Computed values

| formula | symmetry | theory | net magnetic moment per formula unit [μB] |
|---|---|---|---|
| MgNi4O8 | Imm2 | r2SCAN+U | 2.00 |